At the r²SCAN with HSE06 band edges level, Mg on Cu's site in CuNb13O33 in C2/m (remark: further charges may be stable; By its imaginary polar vibration the perfect crystal would distort at 0 K, and these numbers are for the undistorted form) shows a (+/0) level's depth below the conduction band minimum of 0.00 eV.
According to hybrid DFT (HSE06), B vacancy in Al2Sn(BO3)2F2 in I41/amd (remark: further charges may be stable) has a (+/-) level's depth below the conduction band minimum of 4.24 eV, a (-/2-) level relative to the valence band maximum of 2.48 eV, a (-/2-) level's depth below the conduction band minimum of 2.85 eV, a (2-/3-) level relative to the valence band maximum of 3.49 eV and a (2-/3-) level's depth below the conduction band minimum of 1.84 eV.